First-principles data

Q: What does MACE-MPA-0 (machine-learned potential) give for V₃Co₄Ge₂Si₂ [Immm, no. 71]?
A: The volume of the conventional unit cell is 276.9 Å³, the number of atoms in the cell is 22 and the volume per atom is 12.59 Å³.

Task: estimate the MACE-MPA-0 (machine-learned potential) result for Al2AsP [P3m1].
Answer: volume of the conventional unit cell 88.24 Å³ and number of formula units Z 1

Q: What does r2SCAN give for SnReF₆ [R3̄, no. 148]?
A: The volume of the conventional unit cell (hexagonal axes) is 391.9 Å³ and the number of formula units Z is 3.

Q: What does MACE-MPA-0 (machine-learned potential) give for Ba₂LaAu₃O₇ [Pmmm, no. 47]?
A: The volume of the conventional unit cell is 218.1 Å³ and the number of atoms in the cell is 13.